Computed values

[rev-vdW-DF2] MgCu2-type CePt2: volume of the conventional unit cell (24 atoms) = 460.6 Å³, volume per atom = 19.19 Å³
[LDA] AuCuPt2 (P4/mmm): volume of the unit cell = 57.31 Å³, number of formula units Z = 1, volume per atom = 14.33 Å³